Simulation summary

| Formula | Symmetry | Functional | E<sub>hull</sub> [meV atom⁻¹] | Cohesive energy [eV per atom] | Density of states at the Fermi level [per eV per atom] | Sommerfeld parameter γ from the bare DOS at E<sub>F</sub> [mJ/(mol K²)] | Density [g/cm³] | DFT+SOC formation energy [eV per atom] |
|---|---|---|---|---|---|---|---|---|
| orthorhombic Sn<sub>2</sub>Pd<sub>5</sub> | Cccm, orthorhombic | r2SCAN | 43 | 4.33 | 0.37 | 6.09 | 10.86 | -0.463 |